Crystal; Symmetry; System; Method; ρ [g/cm3]; Atomisation energy per atom [eV/atom]; DOS(EF) [per eV per atom]
ScNiB2; Pnma; no spin; r²SCAN; 5.06; 5.90; 0.44